{"formula": "tetragonal La₂Pd₃CuSn₄", "sg": "P4̄m2", "xc": "r2SCAN meta-GGA", "principal EFG component Vzz at the La site [×10²¹ V/m²]": 4.74, "La quadrupolar asymmetry parameter ηQ": 0.33, "absolute value of eQV_zz/h at the lanthanum nucleus [MHz]": 23.6, "highest pure quadrupole resonance frequency of lanthanum [MHz]": 5.01, "principal EFG component Vzz at the Cu site [×10²¹ V/m²]": -0.72, "Cu quadrupolar asymmetry parameter ηQ": 0.00}
{"formula": "Mg2Rh5AgB2", "sg": "P4/mbm", "xc": "r2SCAN meta-GGA", "principal EFG component Vzz at the Mg site [×10²¹ V/m²]": -0.31, "Mg quadrupolar asymmetry parameter ηQ": 0.86, "absolute value of eQV_zz/h at the magnesium nucleus [MHz]": 1.50, "highest pure quadrupole resonance frequency of magnesium [MHz]": 0.405, "principal EFG component Vzz at the Ag site [×10²¹ V/m²]": -3.29, "Ag quadrupolar asymmetry parameter ηQ": 0.00}
{"formula": "ScSn2", "sg": "Cmmm", "xc": "r2SCAN meta-GGA", "principal EFG component Vzz at the Sc site [×10²¹ V/m²]": 0.71, "Sc quadrupolar asymmetry parameter ηQ": 0.04, "absolute value of eQV_zz/h at the scandium nucleus [MHz]": 3.77, "highest pure quadrupole resonance frequency of scandium [MHz]": 0.807}
{"formula": "SrI2", "sg": "Pbca", "xc": "r²SCAN+rVV10", "principal EFG component Vzz at the Sr site [×10²¹ V/m²]": -1.39, "Sr quadrupolar asymmetry parameter ηQ": 0.75, "absolute value of eQV_zz/h at the strontium nucleus [MHz]": 10.3, "highest pure quadrupole resonance frequency of strontium [MHz]": 1.63}
{"formula": "Hf2ZrInN", "sg": "P4/mmm", "xc": "r2SCAN meta-GGA", "principal EFG component Vzz at the Hf site [×10²¹ V/m²]": -45.3, "Hf quadrupolar asymmetry parameter ηQ": 0.29, "absolute value of eQV_zz/h at the hafnium nucleus [MHz]": 3691, "highest pure quadrupole resonance frequency of hafnium [MHz]": 784, "principal EFG component Vzz at the Zr site [×10²¹ V/m²]": -9.17, "Zr quadrupolar asymmetry parameter ηQ": 0.00}
{"formula": "CaGa2SnO6", "sg": "R-3", "xc": "r2SCAN meta-GGA", "principal EFG component Vzz at the Ca site [×10²¹ V/m²]": -3.91, "Ca quadrupolar asymmetry parameter ηQ": 0.00, "absolute value of eQV_zz/h at the calcium nucleus [MHz]": 3.86, "highest pure quadrupole resonance frequency of calcium [MHz]": 0.826, "principal EFG component Vzz at the Ga site [×10²¹ V/m²]": 4.99, "Ga quadrupolar asymmetry parameter ηQ": 0.00}
{"formula": "monoclinic Y₃Ga₄Al₂", "sg": "C2/m", "xc": "r2SCAN meta-GGA", "principal EFG component Vzz at the Al site [×10²¹ V/m²]": 0.78, "Al quadrupolar asymmetry parameter ηQ": 0.31, "absolute value of eQV_zz/h at the aluminum nucleus [MHz]": 2.75, "highest pure quadrupole resonance frequency of aluminum [MHz]": 0.810}
{"formula": "monoclinic LaRhAu", "sg": "P2₁/c", "xc": "r2SCAN meta-GGA", "principal EFG component Vzz at the La site [×10²¹ V/m²]": -9.67, "absolute value of eQV_zz/h at the lanthanum nucleus [MHz]": 48.2, "highest pure quadrupole resonance frequency of lanthanum [MHz]": 9.48, "principal EFG component Vzz at the Rh site [×10²¹ V/m²]": -14.9, "Rh quadrupolar asymmetry parameter ηQ": 0.92}
{"formula": "tetragonal LiAlGeS₄", "sg": "I4̄", "xc": "r2SCAN meta-GGA", "principal EFG component Vzz at the Li site [×10²¹ V/m²]": 0.103, "Li quadrupolar asymmetry parameter ηQ": 0.00, "absolute value of eQV_zz/h at the lithium nucleus [MHz]": 0.100, "highest pure quadrupole resonance frequency of lithium [MHz]": 0.050, "principal EFG component Vzz at the Al site [×10²¹ V/m²]": 0.54, "Al quadrupolar asymmetry parameter ηQ": 0.00}
{"formula": "tetragonal CeOs₄B₄", "sg": "P4₂/n", "xc": "r2SCAN meta-GGA", "principal EFG component Vzz at the B site [×10²¹ V/m²]": 1.43, "absolute value of eQV_zz/h at the boron nucleus [MHz]": 1.40, "highest pure quadrupole resonance frequency of boron [MHz]": 0.726}
{"formula": "Y2Ir2Cu", "sg": "Immm", "xc": "r2SCAN meta-GGA", "principal EFG component Vzz at the Y site [×10²¹ V/m²]": -7.68, "Y quadrupolar asymmetry parameter ηQ": 0.70, "principal EFG component Vzz at the Cu site [×10²¹ V/m²]": 6.20, "Cu quadrupolar asymmetry parameter ηQ": 0.16, "absolute value of eQV_zz/h at the copper nucleus [MHz]": 33.0, "highest pure quadrupole resonance frequency of copper [MHz]": 16.6}
{"formula": "orthorhombic CaNiVO(PO₄)₂", "sg": "Pnma", "xc": "r²SCAN+U", "principal EFG component Vzz at the Ca site [×10²¹ V/m²]": -1.98, "Ca quadrupolar asymmetry parameter ηQ": 0.95, "absolute value of eQV_zz/h at the calcium nucleus [MHz]": 1.96, "highest pure quadrupole resonance frequency of calcium [MHz]": 0.379, "principal EFG component Vzz at the Ni site [×10²¹ V/m²]": 5.24, "Ni quadrupolar asymmetry parameter ηQ": 0.13}